Simulation summary

formula; space group; functional; E above hull [meV/atom]; ρ [g/cm³]
KLiMnBr6; P312; r2SCAN+U+rVV10; 121; 3.56